First-principles data

HSE06 predicts that TaNbSn4 (I422) has a unit cell volume (12 atoms) of 265.6 Å³. r²SCAN gives Hf3TiIn4 (Pmna) a volume of the unit cell of 340.5 Å³ and a number of formula units Z of 2.